Simulation summary

formula  space group  system  theory  remark  result
NaBa3FeO6  R-3c  -  r²SCAN+U  -  electron density-of-states effective mass 21 mₑ; conduction band effective density of states Nc at 300 K 2.3e+21 cm^-3; energy distance to the next-lowest conduction band with the same spin orientation 0.00 eV; mh* 5.0 mₑ; hole density-of-states effective mass 12 mₑ; Nv at 300 K 1e+21 cm^-3
Ba₂ScO₄ (barium scandium oxide)  I4/mmm, tetragonal  -  r²SCAN, with independent particles  -  film extinction coefficient at 365 nm 0.00; index of refraction of the film at 365 nm 1.83
Sr₂Bi₂Ti₂OF₂  I4/mmm, tetragonal  -  DFT (r2SCAN)  without LO-TO splitting  highest Γ-point phonon frequency 464 cm⁻¹
CdHg₃Te₄ (cadmium mercury telluride)  I4̄2m, tetragonal  -1% biaxial strain parallel to (100)  DFT (r2SCAN)  -  energy relative to the unstrained structure 0.799 meV/atom; average of the two in-plane principal stresses (tension taken as positive) -0.375 GPa